First-principles data

According to r²SCAN, GdScS3 in Pnma (at 300 K) has a third-order anharmonic force in classically sampled thermal configurations as a percent of the harmonic force of 17, a four-phonon scattering as a percentage of all scattering of heat-carrying phonons of 16 and a percentage of κ_lat carried by phonon coherences of 14.
At the r²SCAN with HSE06 band edges level, an O vacancy defect (Vac_{O}) in MgZn4O5 in P3m1, no. 156 (site 1b at 1/3 2/3 0.82, in the growth that favours it most) (remark: further charges may be stable) shows a formation energy at the VBM for charge state +2 of -2.32 eV, a formation energy at the VBM for charge state +1 of -0.56 eV and a formation energy at the VBM for charge state 0 of 0.76 eV.